1. KNa7Be4I16 (Pm): r²SCAN magnetic moment 0.00 μB per formula unit
2. Na2GaBO4 (P-1): r²SCAN magnetic moment 0.00 μB per formula unit
3. Cr2IrB2 (Pnnm): r²SCAN magnetic moment 0.00 μB per formula unit
4. Cs2PbF6 (Fm-3m): r2SCAN+rVV10 magnetic moment 0.00 μB per formula unit
5. Ba3Sr9Bi4I6Br6 (C2): HSE magnetic moment 0.00 μB per formula unit
6. MnSe5F (P1): HSE (remark: another spin order may be lower) magnetic moment 4.95 μB per formula unit
7. Ni7PtAs2 (I4/mmm): r²SCAN magnetic moment 0.00 μB per formula unit
8. NaGd4S5 (I4/m): r²SCAN magnetic moment 0.00 μB per formula unit
9. Ca2HfO4 (Pbam): r2SCAN+U magnetic moment 0.00 μB per formula unit
10. L10 MnRh (P4/mmm): GGA-PBEsol magnetic moment 0.00 μB per formula unit
11. Tb5Zn2Sb (I4/mcm): r²SCAN (remark: 4f moments left out; the magnetic order is undecided) magnetic moment 0.28 μB per formula unit
12. RbSiF5 (Pnma): r²SCAN magnetic moment 0.00 μB per formula unit
13. Sc5As4Te (Immm): r²SCAN magnetic moment 0.00 μB per formula unit
14. Zr3Ge2C2 (P-3m1): r²SCAN magnetic moment 0.00 μB per formula unit
15. BiGaO2 (I-4m2): r²SCAN magnetic moment 0.00 μB per formula unit
16. RbLi2F3 (Cmc21): r²SCAN magnetic moment 0.00 μB per formula unit
17. BaCoOSe (Cmcm): WC (remark: another spin order may be lower) magnetic moment 2.92 μB per formula unit
18. CsBeF3 (Pm-3m): r²SCAN magnetic moment 0.00 μB per formula unit
19. Mn2Hg2STe3 (R3m): LDA (remark: not the ground state) magnetic moment 9.87 μB per formula unit
20. Ga2Al3Ge10P5 (Pmm2): r²SCAN magnetic moment 0.00 μB per formula unit
21. anti-K2NiF4-type Sr4P2O: r²SCAN magnetic moment 0.00 μB per formula unit
22. Mn2RuP2 (P-4m2): r²SCAN magnetic moment 5.92 μB per formula unit
23. Pd3Au2Bi (P-3m1): r²SCAN magnetic moment 0.00 μB per formula unit
24. VW2B4 (Immm): r²SCAN magnetic moment 0.00 μB per formula unit
25. Tl2CdSe4 (I-4): r2SCAN+rVV10 magnetic moment 0.00 μB per formula unit
26. K3NaIr2O9 (P63/mmc): r²SCAN magnetic moment 0.00 μB per formula unit
27. BaBe2(PO4)2 (P-3m1): r²SCAN magnetic moment 0.00 μB per formula unit
28. Cu2MoCl6 (R-3): MS-B86bl (remark: another spin order may be lower) magnetic moment 2.00 μB per formula unit
29. Ti2WMn2C2 (I4/mmm): GGA-PBEsol magnetic moment 1.57 μB per formula unit
30. NbMoTi2O8 (C222): r²SCAN (remark: another spin order may be lower) magnetic moment 2.98 μB per formula unit
31. CrPaSi2O8 (I-4m2): r2SCAN+U magnetic moment 0.00 μB per formula unit
32. K3La3Sb4 (I-43d): r2SCAN+rVV10 magnetic moment 0.00 μB per formula unit